monoclinic Rb2KYbF6 [P21/c, no. 14] by r²SCAN → volume of the conventional unit cell (Z = 2) 388.6 Å³, volume per atom 19.43 Å³